DFT results

formula & space group & method & result \\
\hline
cubic Gd2 Ge2 O7 & Fd-3m & HSE06 & theoretical minimum direct energy gap 5.02 eV \\
monoclinic As2 Cs2 H2 O7 & C2/c & r2SCAN & theoretical minimum direct energy gap 4.61 eV \\
monoclinic Ag1 Br4 Co1 Rb1 & P21/m & HSE06 & theoretical minimum direct energy gap 3.57 eV \\
CsKPtSe2 & Imm2 & HSE06 & theoretical minimum direct energy gap 2.67 eV; theoretical energy gap including spin-orbit interaction 1.99 eV; theoretical direct gap Eg,dir with spin-orbit coupling included 2.62 eV \\
monoclinic O4 Sn1 Zr1 & P2/c & HSE06 & theoretical minimum direct energy gap 5.46 eV \\
monoclinic Ir1 O12 Rb2 Te3 & C2/m & HSE06 & theoretical minimum direct energy gap 1.61 eV \\
tetragonal As1 H1 La2 O1 & I-4m2 & HSE06 & theoretical minimum direct energy gap 0.47 eV; theoretical energy gap including spin-orbit interaction 0.35 eV; theoretical direct gap Eg,dir with spin-orbit coupling included 0.35 eV \\
monoclinic Cu1 F4 Li1 & C2/m & HSE06 & theoretical minimum direct energy gap 3.50 eV; theoretical energy gap including spin-orbit interaction 3.26 eV \\
monoclinic Nb3 O13 Sb3 & Cm & HSE06 & theoretical minimum direct energy gap 4.02 eV; theoretical energy gap including spin-orbit interaction 3.94 eV; mass per unit volume 4.84 g/cm3; energy above the lowest-energy combination of other phases 17 meV per atom \\
monoclinic Li1 Pb1 S3 Sb1 & P21/m & HSE06 & theoretical minimum direct energy gap 1.44 eV; theoretical energy gap including spin-orbit interaction 1.20 eV; theoretical direct gap Eg,dir with spin-orbit coupling included 1.25 eV \\
monoclinic O3 Te1 Zn1 & P21/c & HSE06 & theoretical minimum direct energy gap 3.75 eV; theoretical energy gap including spin-orbit interaction 3.72 eV; theoretical direct gap Eg,dir with spin-orbit coupling included 3.72 eV \\
K2LaAcS4 & P2/m & r²SCAN+rVV10 & theoretical minimum direct energy gap 3.05 eV; theoretical energy gap including spin-orbit interaction 2.96 eV \\